DFT results

- manganese rhodium gold nitride (Mn2RhAuN) [P4/mmm, #123]: r2SCAN R at λ = 450 nm 51 %, R at λ = 550 nm 52 %, R at λ = 633 nm 50 %, R at λ = 650 nm 51 %
- Sc2Pt2GaAl3 intermetallic [Cm, #8]: r2SCAN R at λ = 450 nm 48 %, R at λ = 550 nm 54 %, R at λ = 633 nm 56 %, R at λ = 650 nm 57 %
- ScMgRh2 intermetallic [Fm-3m, #225]: r2SCAN R at λ = 450 nm 45 %, R at λ = 550 nm 52 %, R at λ = 633 nm 52 %, R at λ = 650 nm 57 %
- tantalum chromium boride (TaCr2B6) [P6/mmm, #191]: r2SCAN R at λ = 450 nm 48 %, R at λ = 550 nm 48 %, R at λ = 633 nm 57 %, R at λ = 650 nm 60 %